Simulation summary

| Formula | Symmetry | Theory | Electron DOS mass m_de [mₑ] | CB effective density of states at 300 K [per cm³] | Spacing of the two lowest conduction bands in the spin channel of the CBM [eV] | Effective mass of a hole (m*_h) [mₑ] | m*_DOS,h [mₑ] | 300 K effective density of valence-band states N_V [per cm³] |
|---|---|---|---|---|---|---|---|---|
| FeO6V2 | P2_1/c | r2SCAN+U | 15 | 1.4e+21 | 0.00 | 29 | 14 | 1.3e+21 |
| Ba3Br2Fe2O5 | I2_13 | r2SCAN+U | 23 | 2.8e+21 | 0.00 | 11 | 11 | 9.6e+20 |